Calculated properties

1. VCo2Sn [Fm-3m]: DFT-PBE magnetic moment 3.0 μB per formula unit
2. rhombohedral BiZn₃ [R3̄m]: r2SCAN+rVV10 total spin moment 0.00 μB per formula unit
3. In2SeS2 [I41md]: DFT-r2SCAN net moment 0.00 μB per formula unit
4. orthorhombic Rb₃CoNO₃Cl₄ [Pnma]: r2SCAN+U magnetic moment per formula unit 0.00 μB
5. cubic PtSbSe [P2₁3]: DFT-PBE net magnetic moment 0.00 μB/formula unit
6. monoclinic Co₂LiF₇ [C2/c]: r2SCAN+U net moment 0.00 μB/formula unit
7. cubic GaCoNbLi [F4̄3m]: DFT-PBE magnetic moment 0.00 μB/formula unit
8. Co8IrAg2Cu [Pm]: DFT-PBE (remark: another spin order may be lower) magnetic moment 13.4 μB per formula unit
9. CaPb15Te16 [Im-3m]: HSEsol magnetic moment 0.00 μB/formula unit
10. tetragonal V₄Cu₁₁O₁₆ [P4̄m2]: DFT-r2SCAN (remark: the magnetic order is undecided) net moment per formula unit 1.00 μB
11. orthorhombic LaOS [Cmce]: DFT-r2SCAN net magnetic moment 0.00 μB/formula unit
12. cubic palladium triphosphide (PdP₃) [Im3̄]: DFT-PBEsol magnetic moment per formula unit 0.00 μB